Simulation summary

Calculations on Au2Sn (space group I4/mmm) with LDA yield a unit cell volume (Z = 2) of 114.2 Å³.